Simulation summary

- Al$_2$Sc$_2$AsS$_3$ [Imm2, no. 44]: LDA unit cell volume 275.0 Å³, number of formula units Z 2
- FeS [P63/mmc]: LAK conventional cell volume (4 atoms) 53.58 Å³
- SnOsNbLi [F$\bar{4}$3m, no. 216]: r2SCAN volume of the unit cell 253.5 Å³, number of formula units Z 4
- In$_2$Ni$_3$ [P$\bar{3}$m1, no. 164]: r2SCAN volume of the unit cell (Z = 1) 77.47 Å³
- ordered In$_{0.5}$Al$_{0.5}$S$_{0.5}$Se$_{0.5}$ [Pm, no. 6]: PET-MAD-S 1.6+D3(BJ) (machine-learned potential) unit cell volume 203.9 Å³, number of atoms in the cell 8
- SnIn$_3$Au$_{12}$ [P4/mmm, no. 123]: r2SCAN conventional cell volume (16 atoms) 296.7 Å³, volume per atom 18.54 Å³
- Al$_3$Ta$_2$ [P4/m, no. 83]: HSE06 volume of the conventional unit cell 162.2 Å³, number of formula units Z 2
- ordered GaP$_{0.5}$Sb$_{0.5}$ [C2/m, no. 12]: BEEF-vdW volume of the unit cell (8 atoms) 169.2 Å³
- Ti3HgN [Pm-3m]: r2SCAN cell volume V 71.95 Å³, number of formula units Z 1, volume per atom 14.39 Å³
- ScFeGeSe$_5$ [P$\bar{1}$, no. 2]: r²SCAN+rVV10 unit cell volume 1123 Å³, number of formula units Z 6
- Pt$_4$TiCa$_2$Ge$_3$ [P$\bar{4}$m2, no. 115]: r2SCAN unit cell volume 185.2 Å³, number of atoms in the cell 10, volume per atom 18.52 Å³
- lithium fluoride [P6$_3$/mmc, no. 194]: r2SCAN unit-cell volume 63.68 Å³, number of formula units Z 4, volume per atom 7.960 Å³
- Ir$_3$Nb$_2$Mg [P4/mmm, no. 123]: PET-OMat-S (machine-learned potential) unit cell volume (6 atoms) 95.91 Å³
- Ta11Mo [Immm]: r2SCAN unit cell volume (Z = 2) 427.7 Å³
- In$_3$Ag$_6$Au$_5$ [P3m1, no. 156]: PBEsol conventional cell volume 251.9 Å³, number of atoms in the cell 14, volume per atom 17.99 Å³
- TiWP [P-62m]: PBE unit-cell volume (Z = 3) 130.1 Å³
- cubic diamond (carbon): PBE unit cell volume (8 atoms) 45.52 Å³, volume per atom 5.690 Å³
- Zn$_3$SSe$_2$ [I$\bar{4}$m2, no. 119]: r2SCAN unit cell volume 259.4 Å³, number of formula units Z 2, volume per atom 21.62 Å³
- ordered Mg$_{0.2}$Zn$_{0.8}$S$_{0.2}$Se$_{0.8}$ [R3m, no. 160]: PBEsol volume of the conventional unit cell (hexagonal axes, 30 atoms) 670.4 Å³
- Mg$_5$S$_4$Te [I$\bar{4}$m2, no. 119]: PET-OMat-S (machine-learned potential) volume of the conventional unit cell 501.8 Å³, number of formula units Z 2
- Ti$_2$TaO$_6$ [P312, no. 149]: PBEsol cell volume V (Z = 1) 95.91 Å³, volume per atom 10.66 Å³
- AlScN$_2$ [P3m1, no. 156]: PBEsol volume of the unit cell 48.87 Å³, number of formula units Z 1
- Hf2TiN3 [P-3m1]: SevenNet-l3i5 (machine-learned potential) volume of the unit cell (Z = 2) 132.3 Å³
- Ag3Sb [Pmm2]: LDA unit cell volume 72.66 Å³, number of atoms in the cell 4